## LaRhGe3 (I4mm)
HSE06 hybrid DFT results
conventional cell volume (Z = 2): 196.5 Å³

## Heusler Mn2VAl
rev-vdW-DF2 results
unit-cell volume (Z = 4): 192.5 Å³

## CaSn2S3 (I4/mmm)
DFT (PBEsol) results
unit cell volume: 280.1 Å³
number of atoms in the cell: 12

## ScNiCuZn (F-43m)
r2SCAN meta-GGA results
conventional cell volume: 222.3 Å³
number of formula units Z: 4

## Sc4SiS2 (R-3m)
r2SCAN+rVV10 results
cell volume V (hexagonal axes, Z = 3): 415.4 Å³
volume per atom: 19.78 Å³

## Pb7Bi2Te10 (R-3m)
r2SCAN meta-GGA results
conventional cell volume (hexagonal axes, 57 atoms): 2032 Å³

## PbI2 (I41/amd)
r2SCAN+rVV10 results
conventional cell volume (12 atoms): 520.9 Å³

## CuAsS (P-3m1)
DFT (PBEsol) results
volume of the conventional unit cell: 112.8 Å³
number of formula units Z: 2

## Y3GaN (Pm-3m)
PET-OMat-S (machine-learned potential) results
cell volume V: 107.1 Å³
number of atoms in the cell: 5
volume per atom: 21.42 Å³

## CsIO3 (I4cm)
r2SCAN meta-GGA results
unit cell volume (40 atoms): 824.0 Å³
volume per atom: 20.60 Å³

## cotunnite HfO2 (Pnma)
r2SCAN meta-GGA results
unit-cell volume (12 atoms): 118.8 Å³
volume per atom: 9.900 Å³

## MnSe (R-3m)
HSE06 hybrid DFT results
conventional cell volume (hexagonal axes, Z = 3): 121.9 Å³